Calculated properties

In3VO4 (Imm2) | DFT-PBEsol (remark: without LO-TO splitting) | highest phonon wavenumber at q = 0 (without LO–TO splitting) 798 cm-1